Simulation summary

We ran r²SCAN on BiRbSTe [R3m, no. 160] and found that its unit cell volume (hexagonal axes) is 404.8 Å³ and its number of atoms in the cell is 12.